First-principles data

* Zn8AuCu2 (space group Imm2): DFT (r2SCAN) (remark: metallic, and in good metals electrons carry most of the heat) K/μ 2.53, longitudinal speed of sound 4.29 km s⁻¹, transverse wave speed cT 2.18 km s⁻¹, Debye sound velocity vD 2.45 km s⁻¹, Debye temperature θD 301 K, κ_min 0.82 W/mK
* CdRb2CsH5 (space group I4/mcm), In dopant on a Cd site: r2SCAN with HSE06 band edges (+/0) charge transition level above the VBM 2.75 eV, donor ionization energy (+/0) 1.04 eV, acceptor ionization energy (0/-) 2.82 eV, (0/-) charge transition level below the CBM 0.96 eV
* ordered Cd0.25Hg0.75Se0.25Te0.75 (space group Amm2), In dopant on a Hg site (next to 1 Se and 3 Te), substitution level 1/12: MACE-MPA-0 (machine-learned potential) ΔE_sub -0.24 eV
* CdRbCl3 (space group Pnma): r2SCAN+rVV10 K/μ 2.06, longitudinal speed of sound 3.31 km s⁻¹, transverse wave speed cT 1.80 km s⁻¹, Debye sound velocity vD 2.01 km s⁻¹, Debye temperature θD 200 K, κ_min 0.43 W/mK